Computed values

When trigonal GaAl₂P₂As in P3m1 is calculated with PBEsol+D3(BJ), the volume of the unit cell is 124.9 Å³ and the number of atoms in the cell is 6.

We ran MACE-MPA-0 (machine-learned potential) on monoclinic lanthanum gold sulfide LaAuS₂ in C2/m and found that its cell volume V is 230.8 Å³ and its number of formula units Z is 2.